crystal; symmetry; method; remark; result
pyrite-type RuS2; Pa-3; PBE+D3(BJ); -; "cell volume V 175.0 Å³; number of atoms in the cell 12"
Ca2F3Cl; R3m; DFT (PBE); -; cell volume V (hexagonal axes, Z = 3) 314.0 Å³
SrAcCuSe3; Cmcm; hybrid DFT (HSE06); -; "cell volume V (24 atoms) 674.9 Å³; volume per atom 28.12 Å³"
Ti2Fe2Ir2AlGa; P-4m2; hybrid DFT (HSE06); -; "cell volume V 105.0 Å³; number of formula units Z 1; volume per atom 13.13 Å³"
FePd8; I4/mmm; DFT (r2SCAN); -; "cell volume V 264.2 Å³; number of formula units Z 2"
La5Re2Si2Sb2O3Br; P4/nmm; r2SCAN+rVV10; -; "cell volume V 651.6 Å³; number of formula units Z 2"
ZnIn2SiO6; R-3; PET-MAD-S 1.6 (machine-learned potential); -; cell volume V (hexagonal axes, Z = 3) 311.4 Å³
AuCu4MgZn3; Fmm2; SevenNet-l3i5 (machine-learned potential); -; cell volume V (36 atoms) 505.9 Å³
HfTiN2; C2/m; vdW-DF-cx; -; "cell volume V 169.3 Å³; number of formula units Z 4"
Nb3Ru; Immm; hybrid DFT (HSE06); -; "cell volume V 132.6 Å³; number of formula units Z 2; volume per atom 16.57 Å³"
FeNi2Pt; Pmmm; DFT (PBEsol); -; cell volume V (4 atoms) 47.74 Å³
LiTaSe3; R3c; MACE-MPA-0 (machine-learned potential); -; "cell volume V (hexagonal axes, 30 atoms) 672.2 Å³; volume per atom 22.41 Å³"
NbW3; P4_2/mmc; DFT (PBEsol); -; "cell volume V (8 atoms) 130.6 Å³; volume per atom 16.33 Å³"
V2MnIr2Ru; I4mm; hybrid DFT (HSE06); doubtful; "cell volume V 336.7 Å³; number of atoms in the cell 24"
KAgSnF6; P312; DFT (r2SCAN); -; cell volume V (9 atoms) 162.5 Å³
SiC; P-4m2; SCAN+rVV10; -; "cell volume V (8 atoms) 83.70 Å³; volume per atom 10.46 Å³"
BaRuIrAs2; I-4m2; PET-OMat-S (machine-learned potential); -; "cell volume V 220.1 Å³; number of atoms in the cell 10"
LiNi(SO4)2; P1; r2SCAN+U; -; cell volume V (36 atoms) 434.5 Å³
Re5B2P; I4/mcm; DFT (r2SCAN); -; "cell volume V 381.1 Å³; number of formula units Z 4"
TiNb; Pmm2; HISS; doubtful: it relaxed to a cell whose proportions differ from the given one's by over 8%; "cell volume V 141.6 Å³; number of atoms in the cell 8"
sillenite-type Bi12SiO20; -; DFT (PBEsol); -; "cell volume V (66 atoms) 1022 Å³; volume per atom 15.48 Å³"
K2SnF4; Cc; DFT (r2SCAN); -; "cell volume V (Z = 4) 511.6 Å³; volume per atom 18.27 Å³"
sillimanite (Al2SiO5); Pnma; DFT (PBEsol); -; "cell volume V 334.9 Å³; number of atoms in the cell 32"
Ti2V10Ga3Sb; Pmmm; DFT (r2SCAN); -; "cell volume V 236.5 Å³; number of atoms in the cell 16"